DFT results

MoReS3Se (P3m1) / rVV10 / cell volume V: 113.4 Å³ / number of atoms in the cell: 6
Ca2LuOsO6 (P2_1/c) / r²SCAN / cell volume V (20 atoms): 250.8 Å³ / volume per atom: 12.54 Å³
Ba3SeO6 (R-3) / r²SCAN / unit cell volume (hexagonal axes): 475.0 Å³ / number of atoms in the cell: 30
Cs2Pd3Se4 (Fmmm) / r²SCAN / volume of the conventional unit cell (36 atoms): 1064 Å³
WMo2N (C2/m) / r²SCAN / cell volume V (64 atoms): 830.7 Å³ / volume per atom: 12.98 Å³
Ir2CuAl (Fm-3m) / MACE-MPA-0 (machine-learned potential) / unit cell volume: 214.4 Å³ / number of formula units Z: 4
GeSi3 (R3m) / optB88-vdW / volume of the unit cell (hexagonal axes): 253.5 Å³ / number of formula units Z: 3 / volume per atom: 21.12 Å³
Ta5NbC3 (Cm) / HISS / unit cell volume: 245.1 Å³ / number of atoms in the cell: 18 / volume per atom: 13.62 Å³
Ta2NbB4 (Immm) / mBEEF / volume of the conventional unit cell (Z = 2): 142.1 Å³
LiFe3Pd4Al8 (Pm-3m) / r²SCAN / volume of the unit cell: 216.0 Å³ / number of atoms in the cell: 16 / volume per atom: 13.50 Å³
V2TaIr (P4_2/mmc) / DFT-LDA / unit-cell volume (8 atoms): 114.5 Å³
Cs3SrCa2Bi3 (Pmmn) / r2SCAN+rVV10 / cell volume: 828.0 Å³ / number of atoms in the cell: 18
Cu2Al2TeS3 (C2) / r²SCAN / volume of the conventional unit cell: 325.8 Å³ / number of atoms in the cell: 16
Na3LuF6 (Pm) / r2SCAN+rVV10 / cell volume V (10 atoms): 133.8 Å³
B2 ScCu (Pm-3m) / r²SCAN / unit-cell volume (Z = 1): 33.90 Å³
ZnCd4S3Se2 (Immm) / r²SCAN / volume of the unit cell: 412.4 Å³ / number of atoms in the cell: 20 / volume per atom: 20.62 Å³
AlCuF6 (R-3) / GGA-PBEsol / cell volume (hexagonal axes, Z = 3): 260.2 Å³ / volume per atom: 10.84 Å³
3R-NbS2 / DFT-LDA / cell volume (hexagonal axes): 163.2 Å³ / number of formula units Z: 3
Cs3La3S3Te2Se (Cm) / SevenNet-0 (machine-learned potential) / unit cell volume: 898.8 Å³ / number of atoms in the cell: 24
Y3PSe2 (C2/m) / GGA-PBEsol / unit cell volume: 272.6 Å³ / number of atoms in the cell: 12
RbKO (P4/nmm) / MACE-MPA-0 (machine-learned potential) / cell volume (Z = 2): 153.8 Å³
MnFeAl2 (P4/mmm) / PET-OMat-S (machine-learned potential) / unit cell volume (Z = 1): 49.40 Å³
LaVO4 (I4_1/a) / r²SCAN / conventional cell volume: 323.0 Å³ / number of atoms in the cell: 24
TiTaAl4 (Amm2) / r²SCAN / volume of the unit cell (12 atoms): 189.4 Å³